CaMgSi2P4 in I-4, tetragonal
functional: PET-OMat-S (machine-learned potential)
remark: doubtful: the cell and its end members may not have kept one structure
alloy formation enthalpy from the I-42d parent compounds MgSiP2 and CaSiP2: 42.86 meV per atom